Computed values

compound	space group	functional	result
HfSe2	P42/nmc	SevenNet-l3i5 (machine-learned potential)	cell volume V (Z = 2) 143.4 Å³
cubic SrCl2	-	DFT (PBEsol)	unit cell volume 328.8 Å³; number of atoms in the cell 12; volume per atom 27.40 Å³
Zr11O6	P31m	r2SCAN meta-GGA	unit cell volume (51 atoms) 811.9 Å³
BeCd5S4Te2	P3m1, #156	r2SCAN meta-GGA	cell volume 317.9 Å³; number of formula units Z 1; volume per atom 26.49 Å³